Simulation summary

Q: What does r2SCAN give for PtCuIn4 (space group P4/mmm)?
A: The plasma frequency is 7.18 eV, the vF,rms is 11.3 ×10⁵ m/s, the figure of merit ρ0λ is 11.3 ×10⁻¹⁶ Ω m², the lowest free-carrier plasma energy is 6.76 eV, the max. plasma freq. is 7.38 eV and the figure of merit ρλ along the optimal transport axis is 10.6 ×10⁻¹⁶ Ω m².

Task: estimate the r2SCAN result for PtY₃ (space group Cmcm).
Answer: plasma frequency 2.18 eV, vF,rms 2.20 ×10⁵ m/s, figure of merit ρ0λ 25.0 ×10⁻¹⁶ Ω m², lowest free-carrier plasma energy 1.50 eV, max. plasma freq. 2.60 eV and figure of merit ρλ along the optimal transport axis 19.2 ×10⁻¹⁶ Ω m²

Task: estimate the r2SCAN result for AlGaPt₂La (space group P4/nmm).
Answer: plasma frequency 4.59 eV, vF,rms 5.01 ×10⁵ m/s, figure of merit ρ0λ 12.4 ×10⁻¹⁶ Ω m², lowest free-carrier plasma energy 2.44 eV, max. plasma freq. 5.35 eV and figure of merit ρλ along the optimal transport axis 9.16 ×10⁻¹⁶ Ω m²

Task: estimate the r2SCAN result for CmIn (space group P4/mmm).
Answer: plasma frequency 4.00 eV, vF,rms 4.86 ×10⁵ m/s, figure of merit ρ0λ 17.8 ×10⁻¹⁶ Ω m², lowest free-carrier plasma energy 1.95 eV, max. plasma freq. 4.71 eV and figure of merit ρλ along the optimal transport axis 13.2 ×10⁻¹⁶ Ω m²

Q: What does r2SCAN give for Ti4Mo3Rh (space group Pmmm)?
A: The plasma frequency is 5.88 eV, the vF,rms is 4.18 ×10⁵ m/s, the figure of merit ρ0λ is 6.64 ×10⁻¹⁶ Ω m², the lowest free-carrier plasma energy is 4.73 eV, the max. plasma freq. is 7.13 eV and the figure of merit ρλ along the optimal transport axis is 4.58 ×10⁻¹⁶ Ω m².

Task: estimate the r2SCAN result for Al₃Zr₁₂Sc (space group P4/mmm).
Answer: plasma frequency 2.73 eV, vF,rms 2.40 ×10⁵ m/s, figure of merit ρ0λ 17.6 ×10⁻¹⁶ Ω m², lowest free-carrier plasma energy 2.31 eV, max. plasma freq. 2.92 eV and figure of merit ρλ along the optimal transport axis 15.3 ×10⁻¹⁶ Ω m²

Q: What does r2SCAN+rVV10 give for La₆P₅Te (space group C2/m)?
A: The plasma frequency is 2.78 eV, the vF,rms is 6.38 ×10⁵ m/s, the figure of merit ρ0λ is 41.1 ×10⁻¹⁶ Ω m², the lowest free-carrier plasma energy is 2.68 eV, the max. plasma freq. is 2.90 eV and the figure of merit ρλ along the optimal transport axis is 37.5 ×10⁻¹⁶ Ω m².

Task: estimate the r2SCAN result for MgMoPt2 (space group P4/mmm).
Answer: plasma frequency 5.85 eV, vF,rms 6.31 ×10⁵ m/s, figure of merit ρ0λ 10.2 ×10⁻¹⁶ Ω m², lowest free-carrier plasma energy 4.93 eV, max. plasma freq. 6.27 eV and figure of merit ρλ along the optimal transport axis 9.35 ×10⁻¹⁶ Ω m²